Compound  Case  Functional  Elastic strain energy [meV/atom]  Average of the two in-plane principal stresses (tension taken as positive) [GPa]
NaCl-type strontium monotelluride  +1.6% biaxial strain in the (001) plane  PET-OMat-S (machine-learned potential)  4.764  1.196